Computed values

When BaGa2O3S (Imm2) is calculated with r2SCAN, the single-crystal elastic constant C11 is 136 GPa, the single-crystal elastic constant C12 is 37.1 GPa, the single-crystal elastic constant C13 is 46.6 GPa, the single-crystal elastic constant C22 is 103 GPa, the single-crystal elastic constant C23 is 48.3 GPa and the single-crystal elastic constant C33 is 137 GPa.